Simulation summary

According to r2SCAN+rVV10, MnZn2P2 [P-4m2] has a total spin moment of 0.00 μB per formula unit. At the DFT-PBE level, CsCl-type LaIn [Pm$\bar{3}$m] shows a total spin moment of 0.00 μB per formula unit. At the r2SCANh level, Al8 Ba15 Bi8 O48 Sr1 [F$\bar{4}$3m] shows a total spin moment of 0.00 μB per formula unit. According to DFT-r2SCAN, Ca1 Ge1 P2 S6 [P2$_{1}$] has a total spin moment of 0.00 μB per formula unit. At the r2SCAN+U level, MnH2F4 [Fdd2] shows a total spin moment of 0.00 μB per formula unit. At the rev-vdW-DF2 level, C1 Co1 Y1 [P4$_{2}$/mmc] shows a total spin moment of 0.30 μB per formula unit. At the DFT-HSE06 level, Sc3CoCu2 [Cmmm] shows a total spin moment of 0.05 μB per formula unit. According to DFT-r2SCAN, CdGeP2 [Pna21] has a total spin moment of 0.00 μB per formula unit. At the r2SCAN+SOC level, molysite (FeCl3) [R-3] (remark: not the ground state) shows a total spin moment of 5.00 μB per formula unit. According to HSE06+D3, Ba1 Bi1 Li1 [P6$_{3}$/mmc] has a total spin moment of 0.00 μB per formula unit. At the DFT-r2SCAN level, antiperovskite Mn$_{3}$PdN [Pm$\bar{3}$m] shows a total spin moment of 0.00 μB per formula unit. At the DFT-HSE06 level, Hf1 La1 O6 Sb1 [P312] shows a total spin moment of 0.00 μB per formula unit. According to DFT-r2SCAN, In1 N5 Ti4 [P$\bar{3}$m1] has a total spin moment of 0.00 μB per formula unit. According to DFT-PBE, SbNi2AlO6 [R3] has a total spin moment of 0.00 μB per formula unit. According to DFT (LDA), Ir2 Sn1 U2 [P4/mbm] (remark: other calculations of this phase find no net moment) has a total spin moment of 1.57 μB per formula unit. According to DFT-PBE, Rb3IrO4 [Pmn21] has a total spin moment of 0.00 μB per formula unit. According to r2SCAN+rVV10, Al2 Se4 Yb1 [Cccm] has a total spin moment of 0.00 μB per formula unit. At the r2SCAN+U+rVV10 level, Cr1 F3 H6 N2 [C2/m] shows a total spin moment of 0.00 μB per formula unit. At the DFT-PBE level, NaNiO2 [P63/mmc] shows a total spin moment of 0.00 μB per formula unit. At the r2SCAN+rVV10 level, Cs2Ni15Ir3In16Sb4 [R3m] (remark: the magnetic order is undecided) shows a total spin moment of 1.06 μB per formula unit. According to DFT-r2SCAN, Fe1 Mn1 Ta2 [P4/mmm] has a total spin moment of 0.89 μB per formula unit. At the DFT-PBE level, Al2 C3 N6 [Cmmm] shows a total spin moment of 0.00 μB per formula unit. At the DFT-r2SCAN level, kagome metal CsTi$_{3}$Bi$_{5}$ shows a total spin moment of 0.00 μB per formula unit. According to DFT-PBE, Ce1 Y1 [R$\bar{3}$m] (remark: another spin order may be lower) has a total spin moment of 0.81 μB per formula unit.